At the HSE06 level, NaWNF4 [Cc] shows a computed smallest valence-to-conduction band separation at the same k-point of 4.18 eV. At the r²SCAN+rVV10 level, TlBaBiSnTe₅ [Cmc2₁] shows a mean atomic volume of 36 Å3/atom. According to PBEsol, BeMgZnTe3 [P3m1] has a m_h* (harmonic average over directions) of 0.315 m₀, a Hill shear modulus of 20.18 GPa, an isotropic Young's modulus in the Voigt–Reuss–Hill (VRH) scheme of 52.93 GPa, a C11 of 76.80 GPa and a C12 of 30.83 GPa. At the r²SCANh level, Mg₃CrS₄ [I4/mcm] shows a computed smallest valence-to-conduction band separation at the same k-point of 0.59 eV and a mass per unit volume of 3.02 g/cm^3. According to r²SCAN+rVV10, KAlTe₂ [C2/c] has a mass per unit volume of 3.74 g/cm^3 and a cohesive energy per atom of 3.34 eV/atom. At the r²SCAN level, ordered W₀.₅Mo₀.₅N [P-6m2] (same cell size and shape as TiMoN₂) shows a phonon-induced electrical resistivity parallel to the basal plane at 300 K of 31.66 micro-ohm cm, a 300 K lattice-scattering resistivity along c of 20.96 micro-ohm cm, an e-ph coupling constant of 1.621 and an electron mean free path (EMFP) at 300 K of 2.283 nm. At the rev-vdW-DF2 level, a 2D sheet of MnBi₂S₄ [R-3m] (2L) shows a cleavage energy of 0.3 J/m2. At the r²SCAN level, Pd₂ZnSb [Fm-3m] shows a total magnetic moment per atom of 0.0 Bohr magnetons per atom.